{"formula": "CeRhAl", "sg": "#62", "case": "Si in dilute solid solution", "xc": "r2SCAN", "remark": "it replaces Al", "solution energy E_sol at solute saturation [eV]": 0.02, "volume change [Å³ per solute atom]": -4.4}
{"formula": "Cu3Au-type Sc3In", "case": "Sn in dilute solid solution", "xc": "r2SCAN", "remark": "it replaces In", "solution energy E_sol at solute saturation [eV]": 0.02, "volume change [Å³ per solute atom]": -0.8}
{"formula": "T1-Mo5Si3", "case": "Pt in dilute solid solution", "xc": "r2SCAN", "remark": "it replaces Si", "solution energy E_sol at solute saturation [eV]": 0.79, "volume change [Å³ per solute atom]": 4.3}
{"formula": "NiAs-type PdTe", "case": "Cu in dilute solid solution", "xc": "r2SCAN", "remark": "it replaces Pd", "solution energy E_sol at solute saturation [eV]": 0.17, "volume change [Å³ per solute atom]": -1.6}
{"formula": "YB6", "sg": "#221", "case": "Cr in dilute solid solution", "xc": "r2SCAN", "remark": "it replaces Y", "solution energy E_sol at solute saturation [eV]": 1.84, "volume change [Å³ per solute atom]": 3.0, "solute magnetic moment [Bohr magnetons]": 3.7}
{"formula": "perovskite SrIrO3", "case": "Cu in dilute solid solution", "xc": "r2SCAN", "remark": "it replaces Ir", "solution energy E_sol at solute saturation [eV]": -0.33, "volume change [Å³ per solute atom]": 0.2, "solute magnetic moment [Bohr magnetons]": 0.5}